Formula	Symmetry	System	Functional	Remark	Calculated energy band gap [eV]	lab value
cubic BeTe	F-43m	ε_[110] = -1.2%, uniaxial	GGA-PBEsol	-	1.67	unstrained BeTe (zinc blende, F-43m): band gap = 2.8 eV (300 K, indirect, optical reflection)
orthorhombic Sc2BaS2Se2	Cccm	-	MS2	-	2.61	-
monoclinic C2H6Zn	P21/c	at 3 gigapascals	HSE06+D3	-	5.26	-
rhombohedral Mg7S3Te4	R3m	-	HSE06	-	2.32	-
orthorhombic InCd2Ba6	Fmmm	-	LDA	-	0.00	-
Ta2V0.25Ni0.75O6	P42/mnm	disordered solid solution	HSE06	-	1.59	-
monoclinic NH4WCl6	C2/c	-	HSE06	-	1.35	-
monoclinic CuB2C8N8	C2/m	-	HSE06	-	4.79	-
trigonal WTa2SiC4	P3m1	-	HSEsol	-	0.00	-
kaliochalcite (Cu2KH3S2O10)	-	-	r²SCAN	-	1.51	-
orthorhombic Zn5Rh6Nb	Cmmm	-	r²SCAN	-	0.00	-
tetragonal U2Ba3N6	I4/mmm	-	r²SCAN	without spin-orbit coupling	0.07	-